With PBEsol, we obtain for hexagonal TaSi₂ a magnetic moment of 0.0 μB/atom.
Calculations on CuCdFeSnO5 (space group Pmn21) with r²SCAN+U yield a magnetic moment of 0.0 μB/atom.
With rev-vdW-DF2, we obtain for Sc3Cu4 (space group I4/mmm) a magnetic moment of 0.1 μB/atom.
With r2SCAN, we obtain for Cs₂Cu(SeO₄)₂·4H₂O (space group P2₁/c) a magnetic moment of 0.0 μB/atom.
With r2SCAN, we obtain for InAsO4 (space group I41/a) a magnetic moment of 0.0 μB/atom.
Calculations on Ni₂₁Ge₂B₆ (space group Fm3̄m) with r2SCAN yield a magnetic moment of 0.0 μB/atom.
With r2SCAN, we obtain for Sc2CuSi3 (space group Fmmm) a magnetic moment of 0.0 μB/atom.
With r2SCAN, we obtain for Ca₃UHf₂N₆ (space group C2/m) a magnetic moment of 0.1 μB/atom.
Calculations on MnTeS (space group P2/m) with r²SCAN+rVV10 yield a magnetic moment of 1.1 μB/atom.
With r2SCAN, we obtain for BaZn₂AsP (space group Pnma) a magnetic moment of 0.0 μB/atom.
Calculations on Tl2WOF5 (space group I4mm) with r²SCAN+U+rVV10 yield a magnetic moment of 0.1 μB/atom.
Calculations on Y6FeSb2 (space group P-62m) with r2SCAN yield a magnetic moment of 0.1 μB/atom.